Computed values

Within r2SCAN+U, Sr2HoMoO6 (space group P21/c) is found to have a K_0 of 150 GPa. Within MACE-MPA-0 (machine-learned potential), Ta5Mo (space group Cmmm) is found to have a K_0 of 221 GPa. Within r2SCAN, Sr5Ir3O12 (space group P-62m) is found to have a K_0 of 124 GPa. Within r2SCAN, NaTcO3 (space group P21/m) is found to have a K_0 of 112 GPa. Sr2ZrAu3Sb4 (space group P-4m2) was studied in MACE-MPA-0 (machine-learned potential), where its K_0 equals 62 GPa. Within SevenNet-l3i5 (machine-learned potential), IrCuN4 (space group Cmmm) is found to have a K_0 of 165 GPa. Within r2SCAN, Fe3Co4Ge (space group P4/mmm) is found to have a K_0 of 201 GPa. Within CHGNet 0.3.0 (machine-learned potential), SrVO2 (space group R-3m) (remark: not the ground state) is found to have a K_0 of 98 GPa. Y2Cu4ZnGe3 (space group P-4m2) was studied in r2SCAN, where its K_0 equals 111 GPa. SmAlGe (space group I41md) was studied in r2SCAN, where its K_0 equals 85 GPa. KHfZr2O2N2 (space group R3m) was studied in r2SCAN, where its K_0 equals 160 GPa. Experimentally, Fe2O3 (hematite, R-3c) has a bulk modulus of 228 GPa (isothermal, pressure derivative assumed 4, XRD). beta-Fe2O3 was studied in r2SCAN+U, where its K_0 equals 202 GPa.